r2SCAN predicts that K$_{2}$NdP$_{5}$O$_{15}$ (No. 9) (remark: signs depend on the cell's orientation) has an electrons' part of the Pockels coefficient (r33) of 0.01 pm/V, an electrons' part of the Pockels coefficient (r13) of -0.10 pm/V, an electrons' part of the Pockels coefficient (r62) of -0.05 pm/V, an electrons' part of the Pockels coefficient (r23) of 0.01 pm/V, an electrons' part of the Pockels coefficient (r11) of -0.04 pm/V and an electrons' part of the Pockels coefficient (r51) of -0.10 pm/V.
r2SCAN predicts that NaOCN (R3m) (remark: signs depend on the cell's orientation) has an electrons' part of the Pockels coefficient (r33) of -1.04 pm/V, an electrons' part of the Pockels coefficient (r51) of -0.19 pm/V, an electrons' part of the Pockels coefficient (r22) of 0.07 pm/V and an electrons' part of the Pockels coefficient (r13) of -0.27 pm/V.